tetragonal Au4BiCa5 (P4/mmm); r2SCAN; C_abs/V of a small sphere in water (400–700 nm) 40 μm²/μm³; C_abs/V of a small sphere in water (700–1350 nm) 4.7 μm²/μm³